DFT results

[DFT-PBEsol] LuAu5 (No. 216): volume of the conventional unit cell (Z = 4) = 447.8 Å³